Within DFT (r2SCAN), the EuSn (110) surface [Cmcm, orthorhombic] (Eu-terminated, with Sn beneath) is found to have an azimuthally averaged tensile surface stress of 0.1 N/m.
the FeMoO4 (010) surface [P2/c, monoclinic] (terminated by 2 O, with Mo beneath) was studied in r2SCAN+U, where its azimuthally averaged tensile surface stress equals -0.1 N/m.
the DyCuGe (10-10) surface [P63mc, hexagonal] (CuGe-terminated, with 2 Dy beneath) was studied in DFT (r2SCAN), where its azimuthally averaged tensile surface stress equals 0.8 N/m.
the Hf2Al4C5 (01-15) surface [R-3m, rhombohedral] (Al-terminated, with 2 C beneath) was studied in DFT (r2SCAN), where its azimuthally averaged tensile surface stress equals 1.1 N/m.